DFT results

At the PBEsol+U level, AlGaV2O8 (space group No. 12) shows a volume of the unit cell of 270.7 Å³ and a number of formula units Z of 2.
At the r2SCAN+rVV10 level, Hg3SO4 (space group No. 13) shows a unit cell volume of 295.0 Å³ and a number of atoms in the cell of 16.
According to r2SCAN meta-GGA, Au3InBi (space group No. 11) has a unit cell volume (10 atoms) of 221.3 Å³ and a volume per atom of 22.13 Å³.
According to HSE06 hybrid DFT, CsPbBr2Cl (space group Cmc21) has a unit cell volume (Z = 4) of 764.3 Å³.
According to MACE-MPA-0 (machine-learned potential), Mo4SnPN2 (space group No. 187) (remark: doubtful: it relaxed to a cell whose proportions differ from the given one's by over 8%) has a unit cell volume (8 atoms) of 109.4 Å³.
According to r2SCAN meta-GGA, La5V3O7S6 (space group No. 59) has a unit cell volume of 701.8 Å³ and a number of formula units Z of 2.
According to DFT (PBEsol), Fe7Co (space group No. 47) has a volume of the conventional unit cell (8 atoms) of 87.40 Å³ and a volume per atom of 10.92 Å³.
According to DFT (PBEsol), Ru5Ni (space group No. 155) has a cell volume (hexagonal axes, 18 atoms) of 232.0 Å³.
At the SevenNet-l3i5 (machine-learned potential) level, In4Br3Cl (space group No. 8) shows a unit-cell volume (16 atoms) of 542.8 Å³ and a volume per atom of 33.92 Å³.
According to PBEsol+D3(BJ), AsI2 (space group No. 2) has a conventional cell volume of 193.1 Å³, a number of formula units Z of 2 and a volume per atom of 32.18 Å³.
At the DFT (PBEsol) level, Cu3Au-type InPt3 shows a volume of the unit cell (Z = 1) of 63.66 Å³ and a volume per atom of 15.91 Å³.
According to DFT (PBE), Cs2MnCrO4 (space group No. 20) has a unit cell volume (32 atoms) of 619.5 Å³ and a volume per atom of 19.36 Å³.